Simulation summary

Within DFT (r2SCAN), the (111) surface of Y2Ni7Pt48Zn7 (Fm-3m) (remark: on the YPt12Zn3 side of (111), O next to Y, H to Pt and Y) is found to have a ΔE‡_diss(H2O*, r²SCAN) of 0.49 eV and a H2O dissociation TS energy (r2SCAN) of -0.57 eV.
the (001) orthorhombic Ta3MnRu4 surface (Pmmm) was studied in DFT (r2SCAN) (remark: on the TaRu side of (001), O next to Ta, H to Ru and Ta), where its ΔE‡_diss(H2O*, r²SCAN) equals 0.25 eV, its r²SCAN co-adsorption energy of adjacent H2O fragments equals -2.52 eV and its H2O dissociation TS energy (r2SCAN) equals -0.875 eV.